Compound & Space group & Functional & Phonon entropy at 50 K [J/(mol K)] & Phonon entropy at 100 K [J/(mol K)] & Phonon entropy at 200 K [J/(mol K)] & Phonon entropy at 298 K [J/(mol K)] & Phonon entropy at 600 K [J/(mol K)] & Phonon entropy at 1000 K [J/(mol K)] & experiment \\
\hline
yttrium rhenium oxide (Y$_3$ReO$_7$) & C222$_1$ & r2SCAN meta-GGA & 14 & 55 & 146 & 224 & 392 & 526 & - \\
ZnBeSe2 & P-4m2 & r2SCAN meta-GGA & 11.2 & 36.8 & 81.6 & 114.8 & 180.0 & 229.6 & - \\
ZrS2 & P63mc & r2SCAN+rVV10 & 7.2 & 24.0 & 57.9 & 83.4 & 132.9 & 170.4 & ZrS2 (P-3m1): standard entropy 18.7 cal/(mol K) (298 K) \\
manganese iron boride (Mn$_2$Fe$_{21}$B$_6$) & Fm$\bar{3}$m & r2SCAN meta-GGA & 32 & 157 & 444 & 670 & 1128 & 1488 & - \\